First-principles data

Compound	Symmetry	Theory	Remark	Result
rutile rhodium dioxide	-	DFT (r2SCAN)	-	unit cell volume (Z = 2) 62.40 Å³
Co1 Ir1 Nb2 Si4 Zr2	C222	BEEF-vdW	-	cell volume V (Z = 2) 327.6 Å³
N4 Ru3 Zr1	Cmmm	MACE-MPA-0 (machine-learned potential)	-	volume of the unit cell (16 atoms) 167.9 Å³; volume per atom 10.49 Å³
Cd1 P2 Sb2 Si2 Zn1	C2	SevenNet-l3i5 (machine-learned potential)	-	unit cell volume 393.2 Å³; number of formula units Z 2
CaV3O7	Pnma	r²SCAN+U	-	unit-cell volume (44 atoms) 573.8 Å³
S1 Sc2 Se1	R3m	DFT (r2SCAN)	-	unit cell volume (hexagonal axes) 228.1 Å³; number of formula units Z 3
CdPt3O4	Pm-3n	DFT (PBEsol)	-	unit cell volume 192.8 Å³; number of formula units Z 2
Ag1 Sb1 Se1	Pnma	DFT (PBEsol)	-	unit cell volume 341.7 Å³; number of atoms in the cell 12
scandium monogermanide (ScGe)	P21/m	DFT (PBEsol)	-	cell volume V (4 atoms) 74.29 Å³; volume per atom 18.57 Å³
Nb1 S8 Ta3	R3m	rev-vdW-DF2	-	volume of the conventional unit cell (hexagonal axes) 697.4 Å³; number of formula units Z 3
Mg1 O8 Th1 V2	P21	r²SCAN+U	-	unit cell volume (Z = 2) 323.0 Å³
F4 H1 Na5	C2/m	DFT (PBEsol)	-	unit cell volume (Z = 2) 252.7 Å³
Ag1 Au2 In1 Sb1	P3m1	hybrid DFT (HSE06)	doubtful: it relaxed to a cell whose proportions differ from the given one's by over 8%	unit-cell volume 113.1 Å³; number of formula units Z 1; volume per atom 22.62 Å³
Bi1 Ga1 In3 P3	Cm	MACE-MPA-0 (machine-learned potential)	-	unit cell volume 446.6 Å³; number of formula units Z 2
ZrHf2Ru	P4mm	PET-OMAD-S (machine-learned potential)	-	cell volume 76.49 Å³; number of formula units Z 1; volume per atom 19.12 Å³
Ca3HfZr2Sb6	Cm	DFT (r2SCAN)	-	cell volume V 687.3 Å³; number of formula units Z 2; volume per atom 28.64 Å³